HSE gives W on Si's site in amorphous Si3N4 (remark: this method missed its lab check in oxides; a learned potential made the glass; often inside a band) a standard deviation over sites of the vertical level above valence band (charge +1 to +2) of 0.47 eV.
HSE gives interstitial platinum (Pt_i) in In0.1429Ga0.1429Zn0.1429O0.5714 glass (remark: this method missed its lab check; a learned potential made the glass; only 2 of 6 sites gave a value) a standard deviation over sites of the vertical level above valence band (charge +1 to 0) of 0.28 eV and a standard deviation over sites of the vertical level above valence band (charge -1 to 0) of 0.10 eV.
HSE gives interstitial Ag in amorphous LaAlO3 (remark: this method missed its lab check; a learned potential made the glass; only 3 of 6 sites gave a value) a standard deviation over sites of the vertical level above valence band (charge +1 to +2) of 0.20 eV and a standard deviation over sites of the vertical level above valence band (charge +1 to 0) of 0.09 eV.
HSE predicts that a Ti_Si center in glassy Hf16.67Si16.67O66.67 (at.%) (remark: this method missed its lab check; a learned potential made the glass) has a standard deviation over sites of the vertical level above valence band (charge -1 to 0) of 0.38 eV and a standard deviation over sites of the vertical level above valence band (charge -2 to -1) of 0.90 eV.